Within r²SCAN+rVV10, AgZn2AlTe4 [I-42m] (at 300 K) is found to have an a-axis lattice thermal conductivity of a single 100 nm grain of 2.3 W/(m·K), a b-axis lattice thermal conductivity of a single 100 nm grain of 2.3 W/(m·K) and an intragrain lattice thermal conductivity along c for a grain size of 100 nm of 1.9 W/(m·K). Within r2SCAN, Al9 Ca2 Y1 [R-3m] is found to have a DOS at the Fermi level of 0.46 per eV per atom. the Fm-3m Cu(111)/C2/c Y$_2$GeO$_5$(20-1) contact, coincidence cell 3 was studied in r²SCAN+rVV10 with HSE06 band edges (remark: this method failed a lab check: a barrier's change between two metals on one substrate), where its barrier height Φ$_{Bn}$ equals 1.96 eV and its barrier height Φ$_{Bp}$ equals 3.90 eV. GaSiTe3 [P-31m] (at 300 K) was studied in r²SCAN+rVV10, where its median group velocity of heat-carrying phonons along the direction of lowest thermal conductivity equals 1.5 km s⁻¹ and its median phonon lifetime (heat-carrying modes, minimum-κ direction) equals 60 ps. The (100) surface of LaCuOSe [P4/nmm] (ending in LaCuOSe over LaCuOSe, from the bulk band edges) was studied in HSE06, where its surface ionization potential (IP) equals 4.21 eV. Within r²SCAN+rVV10, a dilute Si solute in alpha-SnO [P4/nmm] (remark: it replaces Sn) is found to have a ΔH$_{sol}$ at saturation of 3.65 eV, a solute-induced volume change of -9.0 Å³ per solute atom and a strongest solute–vacancy binding energy among neighboring sites of 1.66 eV. Ag1 Pd5 [P4/mmm] was studied in HSE06, where its N(E) within ~0.2 eV of E$_F$ equals 0.988 states/eV per atom. Within r2SCAN, Cs2 K4 O5 Zn2 [C2/m] is found to have a ΔH$_f$ of -1.42 eV atom⁻¹. In2 S2 Se1 Te1 Zn1 [P1] was studied in SevenNet-l3i5 (machine-learned potential), where its Voigt–Reuss–Hill shear modulus equals 15.04 GPa, its E$_{VRH}$ equals 38.64 GPa, its Hill-averaged Poisson ratio equals 0.285, its isotropic aggregate V$_P$ equals 3.257 km s⁻¹, its v$_t$ (polycrystal) equals 1.786 km s⁻¹ and its Debye temperature (elastic) equals 194.2 K. GeTiSiTaO$_x$ glass (Ge:Ti:Si:Ta = 33:27:24:16) was studied in r²SCAN+rVV10 (remark: a learned potential made the glass), where its minimum thermal conductivity at room temperature (Cahill-Pohl model) equals 0.76 W/(m·K), its glass-limit thermal conductivity from Cahill's formula for T ≫ Θ$_D$ equals 0.81 W/(m·K), its compressional wave velocity equals 3.97 km s⁻¹ and its S-wave velocity equals 2.40 km s⁻¹. Within r2SCAN, Pt3 Rh1 Zn4 [P4/mmm] is found to have a Bader partial charge averaged over Rh sites of -0.40 e, a Bader partial charge averaged over Pt sites of -0.71 e and a Bader partial charge averaged over Zn sites of 0.63 e. Within r²SCAN+rVV10, Pm-3m ScPt(110) on Pm-3m Ca3PN(110) (remark: this method failed a lab check: work of separation) is found to have a work of separation of 1.22 J m-2. Within SCAN, ordered Ba$_{0.5}$Sr$_{0.5}$InSb [P-3m1] is found to have a computed energy gap of 0.00 eV. Within r2SCAN, Pd4 Sb4 Ti2 Zr1 [I-42m] is found to have a modulus of rigidity of 41.6 GPa, an E of 111 GPa, a Poisson's coefficient ν of 0.34, a density ρ of 7.63 g cm⁻³, a bulk modulus −V(∂P/∂V) of 114 GPa and a universal anisotropy index A^U of 0.37. Within r²SCAN + spin-orbit coupling, As4 Bi6 Ca1 O20 [P-1] is found to have a band gap E$_g$ including spin-orbit coupling (r2SCAN) of 3.47 eV. Holes in B2 F2 O3 Sn1 [P31m] was studied in HSE06 + spin-orbit coupling, where its maximum PF/τ at room temperature equals 15 ×10¹⁰ W/(m K² s), its maximum PF/τ at 600 K equals 38 ×10¹⁰ W/(m K² s) and its maximum PF/τ at 900 K equals 51 ×10¹⁰ W/(m K² s). Within r²SCAN+U+rVV10, ordered Na$_{0.5}$Li$_{0.5}$MnBr$_3$ [R3] is found to have an E above hull of 39 meV per atom and a density ρ of 4.05 g cm⁻³. Within r²SCAN+U, the (1 1 0) face of Mn1 O6 Sr2 Ti1 [Fm-3m] (terminated by a half-occupied layer of O over Sr$_2$MnTiO$_2$) is found to have an outward displacement of the outermost O atoms relative to the slab centre of -0.27 angstrom. The point defect Sb$_{\mathrm{Ge}}$ in orthorhombic GeS$_2$ [Fdd2] (16b position, fractional coordinates 0.12, 0.11, 0.27) was studied in r²SCAN+rVV10 with HSE06 band edges, where its number of unpaired electrons (q = +1) equals 0.00, its number of unpaired electrons (q = 0) equals 1 and its number of unpaired electrons (q = -1) equals 0.00. Within r2SCAN, the 193Ir Mössbauer spectrum of Ir5 Sc1 [Cmmm] is found to have a mean IS (vs. metallic Ir) of 0.39 mm/s. Mg1 Mo2 O5 [Cmcm] was studied in r²SCAN+U, where its ⟨V$_{Bader}$⟩(Mg) equals 4.9 Å^3, its ⟨V$_{Bader}$⟩(Mo) equals 11.3 Å^3 and its ⟨V$_{Bader}$⟩(O) equals 14.6 Å^3. Co2 Fe3 Mn3 Zr4 [P-6m2] was studied in r2SCAN, where its modulus of rigidity equals 79 GPa and its E equals 193 GPa. Within r2SCAN, Pd1 Zn2 Zr1 [F-43m] is found to have an average volume per atom of 16.1 Å3/atom. Ba3 H2 O5 Sc2 [I4/mmm] (T = 300 K) was studied in r2SCAN, where its size of cubic forces relative to harmonic forces in per cent for classical thermal motion equals 14, its Γ$_{4ph}$ as a percentage of Γ$_{total}$ for heat-carrying phonons equals 10 and its tunnelling contribution as a percentage of thermal conductivity equals 5. V2WFe [P4/mmm] was studied in r2SCAN, where its principal EFG component V$_{zz}$ at the Fe site equals -2.76 ×10²¹ V/m² and its EFG asymmetry (Fe) equals 0.00. Within r²SCAN+rVV10, I-42d CuInSe2(110) on I-42d AgInS2(110), fit 2 (remark: not checked against measurements) is found to have a hole barrier from CuInSe$_2$ into AgInS$_2$ of 0.76 eV and an electron barrier from AgInS$_2$ into CuInSe$_2$ of -0.02 eV. The point defect N$_{\mathrm{S}}$ in ordered Sb$_2$Se$_{0.75}$S$_{2.25}$ [P-1] (Wyckoff 2i, x = 0.48, y = 0.81, z = 0.21, growth conditions giving the defect its lowest formation energy) was studied in r²SCAN+rVV10 with HSE06 band edges (remark: further charges may be stable), where its defect formation energy of the +3 charge state for E$_F$ at the valence band edge equals 1.64 eV, its defect formation energy of the +2 charge state for E$_F$ at the valence band edge equals 2.14 eV, its defect formation energy of the +1 charge state for E$_F$ at the valence band edge equals 2.55 eV and its defect formation energy of the -1 charge state for E$_F$ at the valence band edge equals 3.09 eV. Cu1 Ga1 Hg2 Te4 [I-42m] (temperature: 300) was studied in Boltzmann equation in PET-MAD, on a structure that the potential relaxed and DFT didn't, where its directionally averaged lattice contribution to the thermal conductivity at room temperature (MLFF + BTE) equals 1.52 W/(m·K), its phonon thermal conductivity in the direction of highest conductivity at room temperature from Boltzmann transport calculations with an ML potential equals 1.73 W/(m·K), its lowest directional lattice thermal conductivity at room temperature from the Boltzmann transport equation with a machine-learning interatomic potential equals 1.12 W/(m·K), its anisotropy factor κ$_{lat}$(max)/κ$_{lat}$(min) at room temperature from the BTE with MLIP force constants equals 1.54, its MLIP-BTE average κ$_{lat}$ at room temperature with no isotope scattering equals 1.53 W/(m·K) and its mean frequency-normalised phonon linewidth at room temperature from MLIP-based Boltzmann transport equals 3.88 %. Within r2SCAN, AgSeF5 [Cc] is found to have an electron effective mass m$_e$* at 7° from the (001) normal of 1.2 mₑ, an electron m* (∥ b) of 1.5 mₑ and an electron effective mass in a direction tilted 7 degrees from the a axis of 1.6 mₑ. Au1 Ni6 Sc12 [Im-3] was studied in r2SCAN, where its μ$_{0M}$ equals 0.096 T and its Fermi-level spin polarization equals -32 %. Within TM, Cu2 Ge1 Te4 Zn1 [I-42m] is found to have a computed energy gap between occupied and unoccupied states of 0.000 eV. Hf3Ti2In [Cmmm] was studied in HISS, where its average volume per atom equals 20.6 Å3/atom.